Formula, Method, Remark, High-frequency dielectric constant ε_∞, Static dielectric constant
melt-quenched amorphous Ge17Sb30Te34Se19, r²SCAN+rVV10, a learned potential made the glass, 17.7, 45.1
amorphous In40Zn40Ga10Sn10 oxide, r²SCAN+rVV10, a learned potential made the glass, 4.33, 15.5
amorphous Al56Hf44 oxynitride with 45% N, r²SCAN+rVV10, a learned potential made the glass, 4.62, 16.2
amorphous As40In9Se51, r²SCAN+rVV10, a learned potential made the glass, 9.24, 18.8